Computed values

GGA-PBEsol predicts that AgSbSe (space group Pnma, orthorhombic) has a lowest zone-center optical phonon frequency (negative if imaginary) of 16.60 cm-1.